DFT results

Crystal; Space group; Case; Method; Remark; Result
Sn3GaCu4La2; P-4m2, #115; -; r²SCAN; -; "interband part of Im ε(ω) at a photon energy of 3 eV 13; interband part of Im ε(ω) at a photon energy of 5 eV 8.5"
NbNaO3; Pmn2_1, #31; -; r²SCAN; -; "a-axis electron effective mass 0.42 m_0; electron m* (∥ c) 1.0 m_0; conduction-band effective mass along b 1.2 m_0"
Al5Ru6As; Immm, #71; -; r²SCAN; -; "mean Bader effective charge Q_B of Ru -1.72 e; mean Bader effective charge Q_B of Al 2.08 e; mean Bader effective charge Q_B of As -0.06 e"
Fe7Hf2; C2/m, #12; -; r²SCAN; -; net magnetic moment μ 1.74 Bohr magnetons per atom
Pt2Rh7; P-31m, #162; (0001) slab, 6.6 Å thick layer; PBEsol+DMFT; -; "largest long-lived d-shell local moment in the paramagnetic state 0.254 μB; maximum equal-time d-shell moment 1.340 μB; ratio of the quasiparticle effective mass to the band mass 1.288"
TiSrO3; I4/mcm, #140; V(O)-mediated N(O) diffusion, tetragonal, singly positive; HSE; The test that the top is a first-order saddle didn't settle; "migration barrier for 3D percolation 1.43 eV; highest solute-jump saddle-point energy E_sp 1.44 eV"
Ca2Na2F7; P-4m2, #115; -; r²SCAN; -; magnetization 0.078 T
AuPtSr2; P4/mmm, #123; -; r²SCAN; -; g(E_F) 0.46 per eV per atom
V3Cr2GaSn2; I4/m; -; r²SCAN; -; incompressibility 100 GPa
ThRu; Cmcm; -; r²SCAN; -; "temperature coefficient of resistivity at 300 K 0.34 % per K; ρ(77 K) 6.0 micro-ohm cm; 300 K resistivity of a 8 nm line along the most conductive of the three axes 34 micro-ohm cm; current-weighted carrier mean free path ℓ (300 K) 5.7 nm; Drude relaxation time at 300 K 9.3 fs; κ_el at 300 K from the Wiedemann–Franz relation 25 W/(m·K)"
ordered Hg0.5Cd0.5Te; Pna2_1, #33; -; HSE06+D3; -; computed band gap 0.90 eV
K2Co(H2P2O7)2·2H2O; P-1, #2; temperature: 300 K; r2SCAN+U; -; "upper cut-off frequency enclosing 50% of the integrated spectral thermal conductivity κ(ω) 43 cm-1; upper cut-off frequency enclosing 90% of the integrated spectral thermal conductivity κ(ω) 219 cm-1"
CuBaGe3; I4mm, #107; -; GGA-PBEsol; -; atomic volume 20.5 Å^3/atom
BiSr3Na3Sb2; P-62m, #189; -; r2SCAN+rVV10; -; "NN Na–Bi separation 3.16 angstrom; NN Na–Sb separation 3.18 angstrom; NN Sr–Sb separation 3.47 angstrom"
Ta2MgS4; Imm2, #44; -; HSE06 + SOC; -; "S_c (undoped, 300 K) -248 μV K⁻¹; S_c (undoped, 600 K) -140 μV K⁻¹; S_c (undoped, 900 K) -79 μV K⁻¹"
CsK2FeCl5; I4/mcm; -; r2SCAN+U+rVV10; -; "E_hull 21 meV per atom; D_calc 2.85 g cm⁻³"